DFT results

(10$\bar{1}$0) Mg$_3$Y$_3$IrPt$_2$ surface (space group No. 189), slab thickness = 12.6 Å
functional: r2SCAN+D3(BJ)
theoretical band-gap energy: 0.00 eV

HgZnSeS (space group No. 160)
functional: r2SCAN+rVV10 and r2SCAN
largest longitudinal piezoelectric stress constant: 0.50 C/m²
maximum d$_{33}$ over all directions: 9.4 pC/N
max. piezo charge constant d (shear mode): 16.8 pC/N
unsigned hydrostatic piezo coefficient d$_h$: 0.1 pC/N
maximum longitudinal g coefficient: 69.3 mV m/N
square of the maximum thickness-mode electromechanical coupling factor: 1.9 %

Zr$_2$PdGa (space group No. 38)
functional: r²SCAN
plasma energy ħω_p: 3.59 eV
√⟨v_F²⟩: 3.34 ×10⁵ m/s
product of electrical resistivity ρ and carrier mean free path λ: 13.8 ×10⁻¹⁶ Ω m²
minimum unscreened plasma frequency: 2.85 eV
largest intraband plasma frequency: 4.17 eV
resistivity × MFP along the best axis: 11.1 ×10⁻¹⁶ Ω m²

Ti$_2$MnPt (space group No. 123)
functional: r²SCAN
Eliashberg coupling constant λ: 0.51
percentage of the electron-phonon coupling constant λ from the three lowest branches: 60 %
SC transition temperature (Tc): 1.1 K
anisotropic superconducting transition temperature: 1.3 K
McMillan T$_c$: 1.3 K
Tc (Allen-Dynes): 1.3 K